DFT results

Q: What does r2SCAN give for SrHfSiO5 [C2/c]?
A: The unit-cell volume is 427.5 Å³, the number of formula units Z is 4 and the volume per atom is 13.36 Å³.

Q: What does PBE give for YRh3C [Pm-3m]?
A: The unit-cell volume is 72.60 Å³, the number of formula units Z is 1 and the volume per atom is 14.52 Å³.

Task: estimate the r2SCAN result for Rb2Li2Cd2Se3S [C2].
Answer: unit-cell volume 529.6 Å³, number of formula units Z 2 and volume per atom 26.48 Å³

Task: estimate the LAK result for MgZnSi2P4 [I-4].
Answer: unit-cell volume 324.0 Å³ and number of atoms in the cell 16